Computed values

NbSi7C8 (#156)
functional: PBEsol+DMFT
largest persistent d-electron local moment in the paramagnet: 0.131 Bohr magnetons
max. d-shell μ_inst: 1.630 Bohr magnetons
quasiparticle mass renormalization: 1.068

SrVSb2 (#166), at the lattice parameters of SrZrSb2
functional: PBEsol+DMFT
largest persistent d-electron local moment in the paramagnet: 2.037 Bohr magnetons
max. d-shell μ_inst: 2.553 Bohr magnetons

CuFeSb (11-20) surface (#160), d_slab = 8.1 Å
functional: PBEsol+DMFT
largest persistent d-electron local moment in the paramagnet: 2.787 Bohr magnetons
max. d-shell μ_inst: 2.894 Bohr magnetons

MoIr (#123)
functional: PBEsol+DMFT
largest persistent d-electron local moment in the paramagnet: 0.065 Bohr magnetons
max. d-shell μ_inst: 1.753 Bohr magnetons
quasiparticle mass renormalization: 1.070